Q: What does DFT (r2SCAN) give for stannite Ag2ZnSiSe4 (I-42m) (-1% biaxial strain in the (001) plane)?
A: The ΔE vs. the undeformed cell is 1.001 meV atom⁻¹ and the ⟨σ∥⟩ (tension positive) is -0.647 GPa.